Calculated properties

1. ordered Cd0.4Hg0.6S0.4Te0.6 [R3m, #160], (11-20) facet, 6.6 Å film: HISS surface electron affinity (EA) 3.93 eV
2. Cs6HI3Cl2 [C2/m]: r²SCAN+rVV10 Cs 5p orbital occupancy per atom 6.0, normalized first moment of the occupied Cs 5p projected density of states about the VBM -7.99 eV, H 1s orbital occupancy per atom 1.6, normalized first moment of the occupied H 1s projected density of states about the VBM -0.03 eV, I 5p orbital occupancy per atom 5.7, normalized first moment of the occupied I 5p projected density of states about the VBM -1.44 eV
3. ScAgBaS3 [Pnma, #62]: HSE calculated minimum direct energy gap 1.88 eV, bandgap calculated with spin–orbit coupling (SOC) 1.88 eV
4. spinel Sc2ZnS4, fluorine at the sulfur position, in the growth that favours it most: r²SCAN with HSE06 band edges charge-state +1 formation energy (EF at the VB maximum) -1.00 eV, charge-state 0 formation energy (EF at the VB maximum) 0.56 eV
5. IrRhNiNb [Pmmm, #47]: r²SCAN net magnetization 0.14 T, spin polarization at EF -44 %
6. CdCa3S4 [Pmmm, #47]: EV93 (remark: doubtful) CBM effective mass 0.33 mₑ
7. KSbPo2 [C2/c]: r²SCAN shifted to the HSE06 gap + spin-orbit coupling calculated onset–gap separation (E_onset − E_gap) 0.18 eV, direct optical absorption onset E_onset at 10 μm⁻¹ 1.20 eV, direct absorption coefficient at 589 nm 47 per μm, photovoltaic efficiency limit of a 0.5 μm film from direct optical transitions 16.1 %
8. Pt7Co [Fm-3m]: GGA-PBEsol N(E) within ~0.2 eV of EF 1.507 states/eV per atom, spin polarization around the Fermi energy -27.80 %, VRH shear modulus G 91.41 GPa, E_VRH 247.1 GPa, second-order elastic constant C11 370.1 GPa, second-order elastic constant C12 230.9 GPa
9. Mn3NiO8 [R-3m, #166]: r²SCAN+U+rVV10 depth of the other spin channel's band edge below the valence band maximum 0.16 eV, CBM offset between the two spin channels 0.31 eV
10. ordered SrZn2Sn0.5Si1.5 [P-4m2, #115]: r²SCAN average QTAIM charge of Sr 1.38 e, average QTAIM charge of Zn -0.02 e, average QTAIM charge of Sn -0.28 e, average QTAIM charge of Si -0.80 e
11. GaP3O9 [Cc], (10-1) surface: r²SCAN surface energy γ 0.96 J/m^2
12. rock-salt SrSe [Fm-3m, #225]: r²SCAN+rVV10 polycrystalline shear modulus G 30.9 GPa, polycrystalline Young's modulus E 76.0 GPa, polycrystalline Poisson's ratio ν 0.229, second-order elastic constant C11 111 GPa, second-order elastic constant C12 14.8 GPa, second-order elastic constant C13 14.8 GPa
13. MgGeN2 [I-42d, #122], nitrogen-on-germanium antisite: r²SCAN with HSE06 band edges (0/+) donor level above the valence band 2.20 eV, (0/+) donor level below the conduction band 1.76 eV, (-/0) acceptor level above the valence band 3.05 eV, (-/0) acceptor level below the conduction band 0.91 eV
14. chalcopyrite GaAgS2 [I-42d, #122], sulfur self-interstitial: DD-RSH-CAM (0/+) donor level above the valence band 0.70 eV, (0/+) donor level below the conduction band 2.10 eV
15. Bi14O16(SeO4)5 [C2], electrons: HSE largest ratio of power factor to scattering time at 300 K 3.9 ×10¹⁰ W/(m K² s), largest ratio of power factor to scattering time at 600 K 8.5 ×10¹⁰ W/(m K² s), largest ratio of power factor to scattering time at 900 K 12 ×10¹⁰ W/(m K² s)
16. IrZr5 [C2/m, #12]: r²SCAN calculated bandgap energy 0.00 eV